Q: What does derived from HSE06, and from the study of doping limits (r2SCAN, against HSE06's band edges) give for BaSm2PtO5 (P4/mbm)?
A: The width of the Fermi-level window between the doping limits is 1.85 eV.